First-principles data

HSE06 predicts that KLiMg2H6 (P-31m) has a heat of formation of -0.30 eV atom⁻¹.